Compound	Symmetry	Functional	Shortfall of the RPA's cohesive energy [eV per atom]
monoclinic SrSHI	P2_1/m	derived from diffusion Monte Carlo on cohesion (with LDA's fixed nodes) and from the RPA on formation and cohesion (on r2SCAN's orbitals)	0.12